{"compound": "VFeIrPt", "space_group": "Pmmm", "method": "r2SCAN meta-GGA", "E_f [eV/atom]": -0.48}
{"compound": "NaRhSSe", "space_group": "R3m", "method": "DFT-LDA", "E_f [eV/atom]": -0.86}
{"compound": "RhCo3", "space_group": "Imm2", "method": "PET-OMat-S (machine-learned potential)", "E_f [eV/atom]": 0.03}
{"compound": "In2Hf3Se6", "space_group": "C2/m", "method": "r2SCAN+rVV10", "E_f [eV/atom]": -1.16}
{"compound": "Pd3Ag5Au2", "space_group": "P-1", "method": "r2SCAN meta-GGA", "E_f [eV/atom]": -0.10}
{"compound": "Ag2B2TeSe3", "space_group": "C2", "method": "optB88-vdW", "remark": "doubtful: it includes the strain energy of another functional's geometry", "E_f [eV/atom]": 0.02}
{"compound": "Ti3O5", "space_group": "C2/m", "method": "r2SCAN+U", "E_f [eV/atom]": -3.19, "measured": "formation enthalpy = -3.2 eV/atom (298 K)"}
{"compound": "Sc2NiAl4Si2", "space_group": "I4/mmm", "method": "r2SCAN meta-GGA", "E_f [eV/atom]": -0.60}
{"compound": "In3Sn2Bi", "space_group": "P21/m", "method": "r2SCAN meta-GGA", "E_f [eV/atom]": 0.04}
{"compound": "BaIrPb", "space_group": "P4/nmm", "method": "SCAN", "remark": "doubtful: it includes the strain energy of another functional's geometry", "E_f [eV/atom]": -0.24}
{"compound": "SiSTe", "space_group": "R-3m", "method": "vdW-DF-cx", "remark": "doubtful: it includes the strain energy of another functional's geometry", "E_f [eV/atom]": -0.30}
{"compound": "ordered MgCl1.5Br0.5", "space_group": "Pmm2", "method": "rVV10", "E_f [eV/atom]": -1.92}
{"compound": "TaVWSi6", "space_group": "Fmm2", "method": "DFT (PBEsol)", "E_f [eV/atom]": -0.49}
{"compound": "BaRhSi3", "space_group": "I4mm", "method": "r2SCAN meta-GGA", "E_f [eV/atom]": -0.54}
{"compound": "YScInGa", "space_group": "F-43m", "method": "r2SCAN meta-GGA", "E_f [eV/atom]": -0.55}
{"compound": "ScTaB2", "space_group": "Amm2", "method": "SevenNet-l3i5 (machine-learned potential)", "E_f [eV/atom]": -0.62}
{"compound": "La3PS2", "space_group": "Immm", "method": "r2SCAN+rVV10", "E_f [eV/atom]": -2.30}
{"compound": "AgTaN2", "space_group": "I-42d", "method": "PET-OMAD-S (machine-learned potential)", "E_f [eV/atom]": -0.47}
{"compound": "Au3Zn7", "space_group": "C2/m", "method": "r2SCAN meta-GGA", "E_f [eV/atom]": -0.15}
{"compound": "Ag2PuF6", "space_group": "Immm", "method": "r2SCAN+U", "E_f [eV/atom]": -2.70}
{"compound": "Bi2InO4F", "space_group": "C2/m", "method": "SevenNet-0 (machine-learned potential)", "E_f [eV/atom]": -1.55}
{"compound": "NaZnAs", "space_group": "P-6m2", "method": "mBEEF", "E_f [eV/atom]": -0.44}
{"compound": "Sc3CoCu2", "space_group": "P4/mmm", "method": "DFT (PBEsol)", "E_f [eV/atom]": -0.30}
{"compound": "LiSc3O", "space_group": "Pm-3m", "method": "r2SCAN meta-GGA", "E_f [eV/atom]": -1.15}
{"compound": "Ge4Te2SeS", "space_group": "Fmm2", "method": "r2SCAN+rVV10", "E_f [eV/atom]": -0.07}
{"compound": "TlRh2O4", "space_group": "P21/m", "method": "r2SCAN meta-GGA", "E_f [eV/atom]": -0.90}
{"compound": "PbReF6", "space_group": "R-3m", "method": "r2SCAN meta-GGA", "E_f [eV/atom]": -2.43}
{"compound": "CsPd2AlGe", "space_group": "I4/mmm", "method": "r2SCAN+rVV10", "E_f [eV/atom]": -0.55}
{"compound": "Na2CuFeO4", "space_group": "P2/m", "method": "r2SCAN+U", "E_f [eV/atom]": -1.48}
{"compound": "GaSiO3", "space_group": "P-31m", "method": "r2SCAN+rVV10", "E_f [eV/atom]": -2.51}
{"compound": "BaRh3Ge2", "space_group": "P6/mmm", "method": "r2SCAN-L", "remark": "doubtful: it includes the strain energy of another functional's geometry", "E_f [eV/atom]": -0.66}
{"compound": "BiSbSeTe2", "space_group": "P2/m", "method": "DFT-LDA", "E_f [eV/atom]": -0.23}